DFT results

crystal & symmetry & case & method & remark & result \\
\hline
cubic NbC (100)/monoclinic LuNbO4 (110) interface & - & - & r2SCAN+rVV10 & this method failed a lab check: work of separation & W_sep 1.00 J/m² \\
AsS3 & I213 & - & r2SCAN+rVV10 & - & volume 25.1 Å3/atom \\
Zn2CuSbSe4 & I-42m & - & r2SCAN+rVV10 & - & pressure coefficient of the band gap dE_g/dP -31.2 meV/GPa; theoretical hydrostatic deformation potential of the gap (dE_g/dlnV) 1.92 eV; theoretical dE_g^dir/d ln V 0.03 eV; bulk modulus (K) 61.5 GPa \\
SiGeO4 & P1 & at 2 gigapascals & MACE-MPA-0 (machine-learned potential) & - & frequency of the lowest Γ-point optical mode (negative values denote imaginary frequencies) 60.48 cm⁻¹ \\
Cu5Au4Al intermetallic & P-1 & - & r2SCAN & - & imaginary dielectric function ε_2 (interband only) at 3 eV 8.6; imaginary dielectric function ε_2 (interband only) at 5 eV 5.2 \\
Ga2ZnSiAs4 & I-42m & -1% biaxial strain parallel to (100) & r2SCAN & - & volume 21.8 Å3/atom \\
FeRh6Zn intermetallic & P4/mmm & - & r2SCAN & - & Drude plasma frequency 4.47 eV; r.m.s. Fermi speed 3.34 ×10⁵ m/s; interconnect figure of merit ρλ 9.28 ×10⁻¹⁶ Ω m²; plasma frequency along the direction where it is lowest 3.69 eV; max. plasma freq. 4.81 eV; ρλ product along the best axis 8.17 ×10⁻¹⁶ Ω m² \\
Ba2Mg4In3Ga & P-4m2 & - & r2SCAN & - & theoretical VBM–CBM gap 0.00 eV \\